Calculated properties

[r2SCAN and r2SCAN+rVV10] rhombohedral Cs3Y2Br9 (R-3c): static k value = 7
[r2SCAN and HSE06] triclinic CuZrF6 (P-1): static k value = 7
[r²SCAN] monoclinic Y2C3N6 (C2/m), (001) biaxial strain, ε = +2.4%: static k value = 11
[r²SCAN] trigonal LaPbSbO6 (P312), (11-20) biaxial strain, ε = +2%: static k value = 16
[r2SCAN+U, with HSE06's ε∞] triclinic FeVMoO7 (P-1): static k value = 11
[r2SCAN and r2SCAN+rVV10] trigonal Nb3TeI7 (P3m1): static k value = 10
[r²SCAN] cubic Mg6SnO8 (Fm-3m): static k value = 10
[r2SCAN+U and HSE06] cubic ZnCoCr4O8 (F-43m): static k value = 9
[GGA-PBEsol] monoclinic BAl3P3As (Pm) (remark: doubtful): static k value = 11
[r²SCAN] orthorhombic La2InSbO7 (Imma): static k value = 17
[GGA-PBEsol] cubic CsRbZnTe (F-43m): static k value = 14
[r2SCAN and PBEsol+U] GaCr3TiSe8 (R3m): static k value = 15
[r2SCAN and r2SCAN+rVV10] Tl2Au2P2Se6 (C2/m): static k value = 17
[r²SCAN] orthorhombic Li3ClBr2 (Imm2): static k value = 5
[r²SCAN] orthorhombic AuScSnS3 (Pnma): static k value = 25
[r²SCAN] TaON (I41md): static k value = 32
[HSEsol] orthorhombic InI2 (Pnna): static k value = 14
[r²SCAN] trigonal RbLiPdF6 (P312): static k value = 5
[r²SCAN] monoclinic SrHfSiO5 (C2/c): static k value = 23
[r²SCAN] monoclinic AlGaSb2O8 (P2), (001) biaxial strain, ε = +1%: static k value = 12
[GGA-PBEsol] orthorhombic Cs2Rb2NaLi3S4 (Fmm2): static k value = 10
[r2SCAN and HSE06] monoclinic CaCuAs2O7 (P21/c): static k value = 8
[r²SCAN] orthorhombic Sb2O5 (Fdd2), (001) biaxial strain, ε = +1%: static k value = 9; vs experiment: Sb2O5 (phase not stated): static permittivity = 20 (anodic passive film on the metal)
[GGA-PBEsol] SrZrSeO6 (P312), on the lattice of SrZrTeO6: static k value = 15
[GGA-PBEsol] C4H12I4N2 (P-1), at 4 GPa: static k value = 10
[r2SCAN and r2SCAN+rVV10] NbOI2 (C2): static k value = 14
[r2SCAN+D3(BJ)-ATM] trigonal RbMgInBr6 (P312): static k value = 6
[r²SCAN] rhombohedral CsTlO2 (R-3m): static k value = 16
[r²SCAN] orthorhombic K3AuGe4 (Pmmn): static k value = 13
[r2SCAN+U and HSE06] Cu2Mn(AsO4)2 (P-1): static k value = 17
[r2SCAN and HSE06] tetragonal BaAuF4 (I4/mcm): static k value = 7
[r²SCAN] monoclinic Na4GaI3Cl2 (Cm): static k value = 12